DFT results

Q: What does PBEsol give for orthorhombic B3Cu3Pt6S14Si in P2221?
A: The unit-cell volume is 891.5 Å³ and the number of formula units Z is 2.

Q: What does r2SCANh give for InGaBr3 in Pc?
A: The unit-cell volume is 716.0 Å³, the number of formula units Z is 4 and the volume per atom is 35.80 Å³.

Q: What does PET-OMat-S (machine-learned potential) give for rutile FeF2 in P42/mnm?
A: The unit-cell volume (6 atoms) is 76.78 Å³.

Q: What does PET-MAD-S 1.6 (machine-learned potential) give for monoclinic HfO5W in Pm?
A: The unit-cell volume is 181.1 Å³ and the number of formula units Z is 2.

Task: estimate the rev-vdW-DF2 result for tetragonal CdHgSe4Zn2 in I-42m.
Answer: unit-cell volume 426.1 Å³ and number of formula units Z 2

Q: What does r2SCAN+rVV10 give for monoclinic Cs2Se4SrU in P2/m?
A: The unit-cell volume is 277.3 Å³, the number of atoms in the cell is 8 and the volume per atom is 34.66 Å³.

Task: estimate the r2SCAN+rVV10 result for orthorhombic GaS5SbSr2 in Pnma.
Answer: unit-cell volume (Z = 4) 883.1 Å³

Task: estimate the PET-OMAD-S+D3(BJ) (machine-learned potential) result for trigonal Cl6Mo in P-31m.
Answer: unit-cell volume (Z = 1) 157.2 Å³